orthorhombic iridium monosilicide (011) on top of orthorhombic germanium monosulfide (100) was studied in r2SCAN+rVV10, where its shortest distance across equals 2.27 Å and its interface dipole equals 0.43 eV.

γ′-Cu3Al(100) on top of perovskite gadolinium orthogallate (110) was studied in r2SCAN+rVV10, where its shortest distance across equals 1.79 Å and its interface dipole equals 0.68 eV.